Simulation summary

r2SCAN+rVV10, harmonic, at constant volume predicts that Cs2Ca6Au2PbSb3 (No. 99) (element: Cs) has a lattice specific heat at 298 K in the harmonic approximation (r2SCAN) of 339 J/(mol K). r2SCAN+rVV10, harmonic, at constant volume predicts that Hf3GeO8 (No. 121) has a lattice specific heat at 298 K in the harmonic approximation (r2SCAN) of 218 J/(mol K). r2SCAN, harmonic, at constant volume gives C14 Laves phase KAu2 (P63/mmc) a lattice specific heat at 298 K in the harmonic approximation (r2SCAN) of 73.2 J/(mol K). r2SCAN, harmonic, at constant volume predicts that Sr2RhO3 (No. 71) has a lattice specific heat at 298 K in the harmonic approximation (r2SCAN) of 127.8 J/(mol K). r2SCAN, harmonic, at constant volume gives Rb2WO4 (No. 12) a lattice specific heat at 298 K in the harmonic approximation (r2SCAN) of 141.4 J/(mol K). r2SCAN, harmonic, at constant volume predicts that Ho2Sn2O7 pyrochlore (element: Ho) has a lattice specific heat at 298 K in the harmonic approximation (r2SCAN) of 212 J/(mol K). r2SCAN, harmonic, at constant volume predicts that ZnSc2Se4 spinel has a lattice specific heat at 298 K in the harmonic approximation (r2SCAN) of 165.2 J/(mol K). r2SCAN, harmonic, at constant volume predicts that Ga3VO7 (No. 160) has a lattice specific heat at 298 K in the harmonic approximation (r2SCAN) of 200 J/(mol K). r2SCAN, harmonic, at constant volume predicts that KAu3Cd4 (No. 123) has a lattice specific heat at 298 K in the harmonic approximation (r2SCAN) of 196.0 J/(mol K). r2SCAN, harmonic, at constant volume predicts that PrNiC2 (No. 38) (element: Ni) has a lattice specific heat at 298 K in the harmonic approximation (r2SCAN) of 76.8 J/(mol K). r2SCAN, harmonic, at constant volume predicts that LiTiO2 (No. 115) has a lattice specific heat at 298 K in the harmonic approximation (r2SCAN) of 76.4 J/(mol K). r2SCAN, harmonic, at constant volume predicts that PdAuRe2N4 (No. 51) has a lattice specific heat at 298 K in the harmonic approximation (r2SCAN) of 140.0 J/(mol K). r2SCAN, harmonic, at constant volume predicts that Hf6Zr7AsN12 (No. 187) has a lattice specific heat at 298 K in the harmonic approximation (r2SCAN) of 512 J/(mol K). r2SCAN, harmonic, at constant volume predicts that NaSb (P21/c) has a lattice specific heat at 298 K in the harmonic approximation (r2SCAN) of 48.6 J/(mol K). r2SCAN, harmonic, at constant volume gives CaCoC (P21/c) a lattice specific heat at 298 K in the harmonic approximation (r2SCAN) of 60.0 J/(mol K). r2SCAN, harmonic, at constant volume gives Ti2PbC MAX phase a lattice specific heat at 298 K in the harmonic approximation (r2SCAN) of 82.8 J/(mol K).